| Formula | Space group | System | Theory | Theoretical band-gap energy [eV] |
|---|---|---|---|---|
| Au₃Sb₂(010) | Pbam | d_slab = 16.8 Å | HISS+SOC | 0.00 |